Simulation summary

| crystal | symmetry | theory | remark | result |
|---|---|---|---|---|
| ScP2S4Cl | P4/mmm | r2SCAN meta-GGA | - | conventional cell volume 178.9 Å³; number of atoms in the cell 8 |
| Y4AgAl3 | I4/mmm | DFT-LDA | - | unit-cell volume (16 atoms) 357.1 Å³ |
| Al3Ir2Ta | P4/mmm | PET-OMat-S (machine-learned potential) | - | unit cell volume (Z = 1) 88.50 Å³; volume per atom 14.75 Å³ |
| HgSbAs | R3m | DFT (PBEsol) | - | volume of the conventional unit cell (hexagonal axes) 234.8 Å³; number of formula units Z 3 |
| AuLu3N | Pm-3m | DFT (PBE) | - | conventional cell volume 99.30 Å³; number of atoms in the cell 5 |
| NbSiAs | P4/nmm | MACE-MPA-0 (machine-learned potential) | - | conventional cell volume 98.64 Å³; number of atoms in the cell 6 |
| AlNiP | F-43m | SG4 | - | unit cell volume 159.2 Å³; number of formula units Z 4 |
| Na5Rb6CsO12 | Pmm2 | MACE-MPA-0 (machine-learned potential) | - | unit cell volume 476.6 Å³; number of atoms in the cell 24 |
| Al3In2N4As | R3m | r2SCAN meta-GGA | - | conventional cell volume (hexagonal axes) 433.1 Å³; number of atoms in the cell 30 |
| RuTaO4 | I41md | r2SCAN meta-GGA | - | unit cell volume 269.0 Å³; number of atoms in the cell 24 |
| FeMn | Pm-3m | r2SCAN meta-GGA | doubtful | volume of the unit cell (2 atoms) 26.69 Å³; volume per atom 13.35 Å³ |
| CdS2O3·2H2O | P2_1/c | r2SCAN+D4 | - | unit cell volume 549.6 Å³; number of atoms in the cell 48 |
| Na3TaS4 | I-43m | DFT (PBE) | - | unit cell volume (Z = 2) 376.2 Å³ |
| InCaSeS | R3m | DFT-LDA | - | volume of the conventional unit cell (hexagonal axes) 281.0 Å³; number of atoms in the cell 12 |
| Al9O | P3m1 | r2SCAN+rVV10 | - | unit cell volume 148.2 Å³; number of atoms in the cell 10; volume per atom 14.82 Å³ |
| ErSeBr | Pmmn | PET-OMat-S+D3(BJ) (machine-learned potential) | not the ground state | conventional cell volume 177.8 Å³; number of formula units Z 2 |